Hf2PbSrS5O in Imm2; HSE06 (remark: doubtful: it includes the strain energy of another functional's geometry); ΔE_mix vs. Imm2 SrPbHf2O6 and Imm2 SrPbHf2S6: 41.96 meV per atom